Simulation summary

[DFT (r2SCAN)] MnZr3(P2O7)4 (space group P1): conventional cell volume (Z = 1) = 552.4 Å³
[DFT (r2SCAN)] Na3BS3 (space group C2/c): conventional cell volume (Z = 4) = 573.4 Å³
[r²SCAN+rVV10] RbAgCrO4 (space group Cmcm): conventional cell volume (Z = 4) = 443.8 Å³
[r²SCAN+rVV10] Cd2AlAsS2 (space group Imm2): conventional cell volume (Z = 2) = 287.9 Å³, volume per atom = 23.99 Å³
[SevenNet-l3i5 (machine-learned potential)] Bi2AuNi9 (space group P4/mmm): unit-cell volume = 162.3 Å³, number of formula units Z = 1
[DFT-PBEsol] B2PSb (space group R3m): unit-cell volume (hexagonal axes, Z = 6) = 351.0 Å³
[DFT (r2SCAN)] GaThTaO6 (space group Cm): conventional cell volume = 241.0 Å³, number of atoms in the cell = 18
[DFT-PBEsol] ScYLa2 (space group R3m): volume of the unit cell (hexagonal axes) = 364.9 Å³, number of formula units Z = 3
[DFT (r2SCAN)] UY4S7 (space group Cm): unit cell volume = 559.2 Å³, number of formula units Z = 2
[DFT-PBEsol] NbCrBa2SO5 (space group I4mm) (remark: not the ground state): volume of the conventional unit cell (Z = 2) = 286.6 Å³
[r²SCAN+rVV10] Fe2SeS2 (space group P1): cell volume V (20 atoms) = 311.0 Å³
[PET-OMAD-S (machine-learned potential)] Cu2Pt3W (space group P4/mmm): unit cell volume = 83.18 Å³, number of formula units Z = 1
[PET-OMat-S (machine-learned potential)] Ru3Mo2 (space group R-3m): cell volume V (hexagonal axes, 15 atoms) = 219.1 Å³
[hybrid DFT (HSE06)] HfZrIr2As2 (space group P-4m2): conventional cell volume = 113.0 Å³, number of formula units Z = 1, volume per atom = 18.83 Å³
[AM05] HgLiPS4 (space group I-4): cell volume = 331.2 Å³, number of atoms in the cell = 14
[r²SCAN+rVV10] NaTh2B3N6 (space group P-1): unit cell volume = 287.3 Å³, number of formula units Z = 2